Calculated properties

Compound & Space group & Theory & Energy separation ΔE to the next valence band [eV] \\
\hline
potassium gallium chloride (KGa2Cl7) & Pna21 & r2SCAN+rVV10 & 0.00 \\
dysprosium cadmium telluride (Dy2CdTe4) & Fd-3m & r2SCAN+rVV10 & 0.00 \\
Cs3TeO4Cl & P-43m & r2SCAN+rVV10 & 0.00 \\
C16H12CdN6O4 & C2/c & r2SCAN+rVV10 & 0.00 \\
C12H8CdN2O4S & P-421m & r2SCAN+rVV10 & 0.00 \\
UO2(NO3)2·6H2O & Cmc21 & r2SCAN+rVV10 & 0.00 \\
sodium strontium copper sulfide (NaSrCuS2) & P2/c & r2SCAN & 0.02 \\
RbBrCl6 & C2/m & r2SCAN+rVV10 & 0.00 \\
lanthanum molybdenum nitride (La2MoN4) & P21/c & r2SCAN & 0.13 \\
Mg4Sb2O & I4/mmm & r2SCAN & 0.68 \\
Pb(IO3)2 & P21/c & r2SCAN & 0.00 \\
cesium lead sulfide (Cs2Pb2S3) & P21/c & r2SCAN+rVV10 & 0.68 \\
chalcopyrite AgGaSe2 & - & r2SCAN & 0.19 \\
Rb3Bi(PO4)2 & P-3m1 & r2SCAN & 0.23 \\
C12H10O4PbS2 & C2/c & r2SCAN+rVV10 & 0.00 \\
lithium zinc germanide (Li2ZnGe) & F-43m & r2SCAN & 0.00 \\